DFT results

At the r²SCAN level, MgY2Al (Fm-3m) shows a cell volume V (16 atoms) of 400.0 Å³.
According to r²SCAN, AuC4CsN4Rb2 (Cc, No. 9) has a volume of the conventional unit cell (Z = 4) of 1123 Å³.
At the PBE level, NaCl-type MoN shows a unit cell volume of 81.62 Å³ and a number of formula units Z of 4.
At the MS2 level, LiLuO2 (I41/amd) shows a unit cell volume of 187.8 Å³ and a number of formula units Z of 4.
At the r²SCAN level, Sb3Te4 (P63/m, No. 176) shows a volume of the conventional unit cell (14 atoms) of 485.5 Å³.
At the r²SCAN level, Al2Se4Zn (I-42m, No. 121) shows a cell volume of 336.3 Å³ and a number of formula units Z of 2.
At the PET-MAD (a learned potential that was trained on r²SCAN), at its own relaxed structure and not DFT's level, o-BH4Li shows a unit-cell volume (24 atoms) of 208.1 Å³ and a volume per atom of 8.670 Å³.
At the r²SCAN level, zircon-type HoO4V shows a cell volume V of 316.5 Å³ and a number of formula units Z of 4.
At the PBEsol level, AsSr2 (I4/mmm, No. 139) shows a unit cell volume (Z = 4) of 378.4 Å³ and a volume per atom of 31.54 Å³.
According to r²SCAN+rVV10, CsY2Te3 (P-6m2) has a conventional cell volume of 213.2 Å³ and a number of atoms in the cell of 6.
At the r²SCAN+D3(BJ)-ATM level, K2LaTe4Y (P2/m, No. 10) shows a volume of the unit cell (Z = 1) of 294.4 Å³.
According to PET-OMat-S (machine-learned potential), SnTi2W3 (Cmmm, No. 65) has a cell volume V of 201.9 Å³, a number of formula units Z of 2 and a volume per atom of 16.82 Å³.
At the PBE level, Hf2NbS8Zr (P-4m2, No. 115) shows a unit cell volume of 241.7 Å³, a number of formula units Z of 1 and a volume per atom of 20.15 Å³.
According to r²SCAN, Be7Co4SiTi3 (Fm-3m, No. 225) has a unit-cell volume of 1249 Å³, a number of formula units Z of 8 and a volume per atom of 10.41 Å³.
According to r²SCAN+D3(BJ), I (Fmmm, No. 69) has a conventional cell volume of 335.6 Å³, a number of atoms in the cell of 8 and a volume per atom of 41.95 Å³.
At the r²SCAN level, Al2Ni6Tb3 (Im-3m, No. 229) shows a unit cell volume of 699.6 Å³ and a number of atoms in the cell of 44.